At the AFQMC on cohesion (against r2SCAN+rVV10) level, tetragonal KInTe2 (I4/mcm, No. 140) shows an AFQMC correction to E_coh of -0.12 eV per atom.

According to AFQMC on cohesion (against r2SCAN+rVV10), trigonal BaCa2Sb2 (P-3m1, No. 164) has an AFQMC correction to E_coh of -0.29 eV per atom.

At the AFQMC on cohesion (against r2SCAN) level, rhombohedral K2P (R-3m, No. 166) shows an AFQMC correction to E_coh of 0.01 eV per atom.

According to AFQMC on cohesion (against r2SCAN), cubic Sr2OsH6 (Fm-3m, No. 225) has an AFQMC correction to E_coh of 0.02 eV per atom.

At the AFQMC on cohesion (against r2SCAN) level, BaPbZr2O6 (R3) shows an AFQMC correction to E_coh of 0.11 eV per atom.

According to AFQMC on cohesion (against r2SCAN), CaMg2Ga2N4 (Cm) has an AFQMC correction to E_coh of -0.01 eV per atom.